DFT results

| Compound | Symmetry | Functional | Result |
|---|---|---|---|
| Li2Fe3Te2O12 | #148 | r²SCAN+U | conventional cell volume (hexagonal axes) 572.3 Å³; number of atoms in the cell 57 |
| Ir2AsO6 | #12 | DFT-PBEsol | conventional cell volume 193.1 Å³; number of formula units Z 2 |
| Nb2SiTe4 | #14 | r²SCAN+rVV10 | conventional cell volume (28 atoms) 726.9 Å³ |
| ScGaV2O8 | #2 | DFT-PBEsol | conventional cell volume (Z = 2) 241.4 Å³ |
| inverse Heusler Fe2CoGe | - | WC | conventional cell volume 181.1 Å³; number of formula units Z 4 |
| LiCaTl2 | #216 | DFT-PBE | conventional cell volume 425.4 Å³; number of atoms in the cell 16 |
| L12 SnNi3 | #221 | OFR2 | conventional cell volume 49.79 Å³; number of atoms in the cell 4; volume per atom 12.45 Å³ |
| fluorite CeO2 | - | DFT-PBEsol | conventional cell volume 157.3 Å³; number of atoms in the cell 12; volume per atom 13.11 Å³ |
| rhombohedral Bi | #166 | DFT-r2SCAN | conventional cell volume (hexagonal axes) 220.1 Å³; number of atoms in the cell 6 |
| MoP | #194 | DFT-PBE | conventional cell volume (8 atoms) 116.3 Å³; volume per atom 14.54 Å³ |
| Ti2Mo3Si4 | #14 | DFT-PBEsol | conventional cell volume 260.3 Å³; number of formula units Z 2 |
| SrPd6Pt6 | #71 | DFT-r2SCAN | conventional cell volume 437.8 Å³; number of formula units Z 2 |
| B8 MgTe | - | PET-OMat-S (machine-learned potential) | conventional cell volume 106.7 Å³; number of atoms in the cell 4; volume per atom 26.67 Å³ |
| chalcopyrite ZnGeP2 | I-42d | mBEEF | conventional cell volume (16 atoms) 319.6 Å³ |
| Hf3GeO8 | Pm-3m | r²SCAN+rVV10 | conventional cell volume 122.9 Å³; number of formula units Z 1 |
| 2H-LiTaSe2 | P63/mmc | DFT-r2SCAN | conventional cell volume (8 atoms) 144.1 Å³ |